Simulation summary

- LaThTaO<sub>6</sub> (C2, no. 5): r2SCAN unit cell volume 509.4 Å³, number of formula units Z 4
- A15 Ti<sub>3</sub>Pt: r2SCAN unit cell volume 126.7 Å³, number of atoms in the cell 8
- SnPo (F-43m): HSE06 unit cell volume 388.6 Å³, number of atoms in the cell 8, volume per atom 48.57 Å³
- BiScAl<sub>2</sub>O<sub>6</sub> (I-42m, no. 121): RPBE unit cell volume 211.6 Å³, number of formula units Z 2, volume per atom 10.58 Å³